First-principles data

Task: estimate the GGA-PBEsol result for Fe₅CuSe₆ (space group P-3m1, no. 164) (remark: another spin order may be lower).
Answer: total magnetic moment per formula unit 4.75 μB

Task: estimate the r²SCAN result for In₅KS₈ (space group C2/m, no. 12).
Answer: total magnetic moment per formula unit 0.00 μB

Q: What does r²SCAN give for FeTiSb (space group P6₃mc, no. 186) (remark: doubtful; other calculations of this phase find no net moment)?
A: The total magnetic moment per formula unit is 1.24 μB.

Q: What does GGA-PBEsol give for AgCuCo₄ (space group P4/mmm, no. 123) (remark: another spin order may be lower)?
A: The total magnetic moment per formula unit is 6.22 μB.

Q: What does r²SCAN+rVV10 give for Ca3C3Te (space group Cmcm)?
A: The total magnetic moment per formula unit is 0.00 μB.

Q: What does r²SCAN give for Li7N2F (space group R3m)?
A: The total magnetic moment per formula unit is 0.00 μB.

Q: What does r²SCAN give for Eu₂O₂S (space group P-3m1, no. 164)?
A: The total magnetic moment per formula unit is 12.0 μB.

Q: What does r²SCAN+rVV10 give for Ni₂NbAs₃ (space group C2/m, no. 12)?
A: The total magnetic moment per formula unit is 0.00 μB.

Q: What does r²SCAN give for CoICl (space group I2₁2₁2₁, no. 24)?
A: The total magnetic moment per formula unit is 0.00 μB.

Q: What does r²SCAN+rVV10 give for ReHgO₃ (space group I4mm, no. 107)?
A: The total magnetic moment per formula unit is 0.00 μB.

Task: estimate the r²SCAN+U result for CdCu₂O₄ (space group I4₁/amd, no. 141).
Answer: total magnetic moment per formula unit 0.00 μB

Q: What does GGA-PBEsol give for MnSe₂ (space group Pa-3, no. 205) (remark: not the ground state)?
A: The total magnetic moment per formula unit is 1.03 μB.

Q: What does r²SCAN give for Pd₃FeLa₂As₄ (space group P-4m2, no. 115)?
A: The total magnetic moment per formula unit is 0.00 μB.

Task: estimate the GGA-PBE result for VTaO₄ (space group I4₁md, no. 109).
Answer: total magnetic moment per formula unit 2.00 μB

Q: What does PBEsol+SOC give for MgCoV₂ (space group F-43m, no. 216) (remark: another spin order may be lower)?
A: The total magnetic moment per formula unit is 2.9 μB.

Q: What does DFT-LDA give for CrSi (space group P2₁3, no. 198)?
A: The total magnetic moment per formula unit is 0.00 μB.

Q: What does GGA-PBE give for Co₂RhRu (space group R-3m, no. 166) (remark: another spin order may be lower)?
A: The total magnetic moment per formula unit is 2.71 μB.

Q: What does HSE give for HgNa₂I₄ (space group P-4m2, no. 115)?
A: The total magnetic moment per formula unit is 0.00 μB.

Task: estimate the r²SCAN+rVV10 result for Hg3BeSe4 (space group I-42m).
Answer: total magnetic moment per formula unit 0.00 μB

Q: What does r²SCAN give for PuBiY₂O₈ (space group Cmmm, no. 65)?
A: The total magnetic moment per formula unit is 0.00 μB.

Task: estimate the r²SCAN+U result for Cr₃FeZn₂O₈ (space group R-3m, no. 166).
Answer: total magnetic moment per formula unit 0.00 μB

Q: What does r²SCAN give for NpF₄ (space group C2/c, no. 15)?
A: The total magnetic moment per formula unit is 0.00 μB.

Task: estimate the r²SCAN result for Zn3BeTe4 (space group I-42m).
Answer: total magnetic moment per formula unit 0.00 μB

Q: What does r²SCAN give for Ti₄ZrN₂ (space group R-3m, no. 166)?
A: The total magnetic moment per formula unit is 0.00 μB.

Q: What does r²SCAN give for In₂Mg₃B₂ (space group P-6m2, no. 187)?
A: The total magnetic moment per formula unit is 0.00 μB.

Task: estimate the r²SCAN+rVV10 result for AlSmSF₄ (space group P6₃/mmc, no. 194) (remark: 4f moments left out).
Answer: total magnetic moment per formula unit 0.00 μB

Q: What does r²SCAN+rVV10 give for Mg₂CuCsSe₃ (space group P4₂/mmc, no. 131)?
A: The total magnetic moment per formula unit is 0.00 μB.

Q: What does r²SCAN+D4 give for ScSbTe₃ (space group Pnma, no. 62)?
A: The total magnetic moment per formula unit is 0.00 μB.

Task: estimate the r²SCAN result for Au₂VN (space group C2/m, no. 12).
Answer: total magnetic moment per formula unit 0.00 μB

Q: What does r²SCAN give for FeKO₂ (space group R-3m, no. 166)?
A: The total magnetic moment per formula unit is 0.00 μB.

Q: What does r²SCAN give for pyrochlore Hf₂Gd₂O₇?
A: The total magnetic moment per formula unit is 0.00 μB.

Task: estimate the GGA-PBEsol result for Al₂Ca₃Ge₃O₁₂ garnet.
Answer: total magnetic moment per formula unit 0.00 μB